With r2SCAN, we obtain for CaCoAuGe2 (F222, no. 22) (remark: doubtful) a unit cell volume of 369.4 Å³ and a number of formula units Z of 4.